r²SCAN run on CuGa3Nb2 [P63/mmc, No. 194] finished: total magnetic moment per formula unit = 0.00 Bohr magnetons
r²SCAN run on B2EuF2O3 [P21, No. 4] (remark: the magnetic order is undecided) finished: total spin moment per formula unit = 7.00 μB
r²SCAN run on anti-bixbyite Mg3Sb2 finished: net moment = 0.00 μB/formula unit
r²SCAN+U run on CMn2O6S [Pmc21, No. 26] finished: magnetic moment = 0.00 μB/formula unit
r²SCAN run on Hf2Ni3Rh3 [Pmmm] finished: net moment = 1.87 μB/formula unit
r²SCAN run on In3Se4 [C2/m, No. 12] finished: net magnetic moment = 0.00 μB per formula unit
r²SCAN run on AlMnSi [I4mm, No. 107] (remark: the magnetic order is undecided) finished: magnetic moment = 0.00 μB/formula unit
r²SCAN+rVV10 run on OTl2 [R-3m, No. 166] finished: net magnetic moment = 0.00 μB per formula unit
r²SCAN run on Al2Cr2FeMn [P4mm, No. 99] finished: net magnetic moment = 0.00 μB per formula unit
r²SCAN run on alpha-Cu2O7P2 finished: magnetic moment = 0.00 μB/formula unit
HSE06 run on CoF4Li [P21/c, No. 14] (remark: not the ground state) finished: total magnetic moment = 2.00 μB per formula unit
r²SCAN run on LiY2AgS4 [P2/m] finished: net moment = 0.00 μB/formula unit
RPBE run on V4GeS8 [F-43m] (remark: other calculations of this phase find no net moment) finished: magnetic moment = 3.94 μB per formula unit
r²SCAN+rVV10 run on CdSe3Zn2 [Cmc21, No. 36] finished: total magnetic moment per formula unit = 0.00 μB
r²SCAN+rVV10 run on KLi2NbS4 [I-42m, No. 121] finished: total magnetic moment = 0.00 μB per formula unit
GGA-PBEsol run on Sc2OsRh [Fm-3m] finished: magnetic moment = 0.00 μB per formula unit
r²SCAN run on Co3Ge7 [Im-3m, No. 229] finished: magnetic moment = 0.00 μB per formula unit
r²SCAN run on orthorhombic SnTi3 finished: magnetic moment = 0.00 μB/formula unit
r²SCAN+U run on NaO25P2W7 [P1, No. 1] finished: total spin moment = 0.19 μB/formula unit
HSE06 run on NaBa2As [R-3m] finished: magnetic moment = 0.00 μB per formula unit
WC run on GaMnPtRh [F-43m, No. 216] (remark: another spin order may be lower) finished: magnetic moment per formula unit = 4.56 μB
GAM run on MnO3Zn [R-3, No. 148] finished: net moment = 3.0 μB/formula unit
r²SCAN run on Ba2Ge2O9Te [I222, No. 23] finished: magnetic moment = 0.00 μB/formula unit
HSE06 run on CuAlTe2 [I-42d] finished: total magnetic moment = 0.00 μB per formula unit